Calculations on W₂SeSI₂ in #44 with optB86b-vdW yield a crystal density of 8.62 g/cc and an E_compound − E_competing phases of 56 meV/atom.

With DFT (r2SCAN), we obtain for LuNi2Ge2 in I4/mmm a frequency of the lowest-lying optical mode of 77 cm-1, a highest Γ-point phonon frequency without LO–TO splitting of 269 cm-1 and a local-mode frequency of lutetium with the rest of the lattice clamped of 86 cm-1.

Calculations on Cr₂GaN MAX phase with DFT (PBEsol) yield a V/N of 10.9 Å³ per atom.

Calculations on a sheet of InGaSe2 in P63mc (2 layers) with DFT-LDA yield a theoretical lowest direct bandgap of 0.976 eV.